crystal; symmetry; functional; remark; result
NaHf7Si7Te7; C2/c; r²SCAN; -; magnetic moment per formula unit 0.00 μB
LiMgNiMoO4; I-4m2; r2SCAN+U; -; magnetic moment per formula unit 0.00 μB
CoAgBr2; R3m; PBEsol; another spin order may be lower; net moment 2.02 μB per formula unit
Np3Te4; I-43d; HSE06; -; net moment 12.98 μB per formula unit